DFT results

compound	space group	theory	remark	B/G ratio	v<sub>l</sub> [km/s]	shear sound velocity [km/s]	Debye-averaged speed of sound [km/s]	Debye temperature θ<sub>D</sub> [K]	minimum lattice thermal conductivity κ<sub>min</sub> [W/(m·K)]
rhombohedral Ca<sub>7</sub>Sr<sub>6</sub>	R-3m	r2SCAN	metallic, and in good metals electrons carry most of the heat	1.68	3.61	2.08	2.31	186	0.32